compound & symmetry & theory & site-projected magnetic moment of Mo [μB] \\
\hline
lithium molybdenum oxide Li7MoO6 & P1 & r²SCAN+U & 0.52 \\